Simulation summary

formula; symmetry; theory; result
rhombohedral Ga2 Sb2 Sr1; R-3m, rhombohedral; r2SCAN+rVV10; "unit cell volume (hexagonal axes) 436.2 Å³; number of formula units Z 3; volume per atom 29.08 Å³"
orthorhombic trilithium niobate (Li3NbO4); Imm2, orthorhombic; DFT-PBEsol; "unit-cell volume 300.4 Å³; number of atoms in the cell 16"
trigonal Ca2 Mg6 N6 Sr1; P-31m, trigonal; WC; unit cell volume (15 atoms) 204.9 Å³
CeNiZn; P-62m; DFT-r2SCAN; unit-cell volume (9 atoms) 162.1 Å³
SrCu2S4; I41/a; DFT-PBEsol; "unit cell volume 574.2 Å³; number of atoms in the cell 28"
hexagonal Hg1 Se2 Sn1; P-6m2, hexagonal; r2SCAN+rVV10; "conventional cell volume 278.1 Å³; number of formula units Z 2; volume per atom 34.76 Å³"
cubic Ag1 Ti1; Pm-3m, cubic; WC; unit cell volume (Z = 1) 33.96 Å³
Ti4CuTe8; F-43m; DFT-PBEsol; unit cell volume (52 atoms) 1334 Å³
monoclinic Cu3 Pd1 Sb1 Se5; P21, monoclinic; r2SCAN+rVV10; conventional cell volume (Z = 8) 1706 Å³
PtF3; P321; DFT-PBEsol; volume of the conventional unit cell (12 atoms) 188.5 Å³
trigonal Ge2 In2 Ti1 V3; P3m1, trigonal; DFT-r2SCAN; "cell volume V 141.9 Å³; number of formula units Z 1; volume per atom 17.74 Å³"
tetragonal ordered In0.5Al0.5Te; I4/mcm, tetragonal; r2SCAN+rVV10; "unit cell volume 484.6 Å³; number of atoms in the cell 16"